Computed values

Within r2SCAN with HSE06 band edges, a V(Ba) center in Ba4 Nb2 O9 (space group P63/m) (Wyckoff position 4f (1/3, 2/3, 0.14)) (remark: further charges may be stable) is found to have a trap level E_t − E_v (2+/0) of 0.95 eV, a trap depth E_c − E_t (2+/0) of 4.21 eV, a trap level E_t − E_v (0/2−) of 1.50 eV and a trap depth E_c − E_t (0/2−) of 3.66 eV. Fe3 Ni7 Pd1 Pt1 (space group Fmmm) (100% unlike-species pairs, Fmmm ordering) was studied in PBEsol, where its cell volume per atom equals 11.5 Å³ per atom. When Co1 O1 (cubic, Fm-3m) is measured, the density is 6.43 g/cm³. Within r2SCAN+U, Co1 O1 (space group P42/mmc) is found to have a density of 5.33 g/cm3 and a signed distance to the hull of all other phases (positive above) of 207 meV/atom. Ga4 Mg1 Sc2 Y1 (space group R-3m) was studied in r²SCAN, where its unscreened Drude plasma frequency ħω_p equals 4.50 eV, its lowest of the three principal unscreened plasma energies equals 4.36 eV, its lowest-energy plasmon equals 13.88 eV, its quasi-static Q_LSPR (−ε_1/ε_2) at 633 nm equals 0.14, its solar-weighted absorptance of an optically thick sample equals 38 % and its visible transmittance T_vis at a film thickness of 10 nm equals 19 %. Within r2SCAN+rVV10, ordered ZnTe0.8Se0.2 (space group P3m1) is found to have a m*_DOS (electrons) of 0.21 m0, an effective density of states in the conduction band at room temperature of 2.4e+18 cm^-3, a splitting between the lowest and second-lowest conduction bands of 0.43 eV, an effective mass (holes) of 0.84 m0, a m_dh* of 1.2 m0 and a N_v at room temperature of 3.4e+19 cm^-3. Ag1 Ge1 I1 O6 (space group P-31c) was studied in r²SCAN, where its V_zz(Ag) equals -3.76 ×10²¹ V/m², its asymmetry parameter of the electric field gradient at Ag equals 0.00, its V_zz(Ge) equals 1.93 ×10²¹ V/m², its asymmetry parameter of the electric field gradient at Ge equals 0.00, its unsigned quadrupole coupling constant (QCC) of Ge equals 9.17 MHz and its highest Ge NQR frequency equals 1.53 MHz. The (100) surface of YNiC2 (space group Amm2) (ending in NiC2 over Y and, on the other side, ending in Y over NiC2) was studied in r²SCAN, where its average surface energy equals 1.89 J/m2 and its azimuthally averaged mean surface stress (tensile > 0) equals 0.6 N/m. Within r2SCAN+rVV10, La8 P3 S5 (space group R-3m) is found to have a shear modulus G of 46.9 GPa, an E of 118 GPa, a Poisson's ratio of 0.26, a density of 5.41 g/cm3, a bulk modulus under hydrostatic loading of 83.1 GPa and a universal elastic anisotropy index of 1.4. S3 Sn1 Tl4 (space group P4/ncc) was studied in r2SCAN+rVV10, where its V_zz(Tl) equals -16.7 ×10²¹ V/m², its asymmetry parameter of the electric field gradient at Tl equals 0.99, its V_zz(Sn) equals -24.4 ×10²¹ V/m² and its asymmetry parameter of the electric field gradient at Sn equals 0.00. Within r²SCAN, NbFeIrAl (space group F-43m) is found to have a largest magnetic moment from the spin density integrated over an atomic sphere of 2.12 μB. TmNi4As2 (space group P42/mnm) was studied in r²SCAN, where its σ_abs/V for a small spherical nanoparticle in water at λ = 400–700 nm equals 21 μm²/μm³ and its σ_abs/V for a small spherical nanoparticle in water at λ = 700–1350 nm equals 6.6 μm²/μm³. Br4 Cd1 Na2 (space group Cmmm) was studied in r2SCAN+rVV10, where its Pugh's ratio B/G equals 1.62, its P-wave velocity V_P equals 2.88 km s⁻¹, its shear wave velocity equals 1.67 km s⁻¹, its average speed of sound equals 1.86 km s⁻¹, its Debye temperature equals 182 K and its minimal lattice thermal conductivity (k_min) equals 0.37 W/(m·K).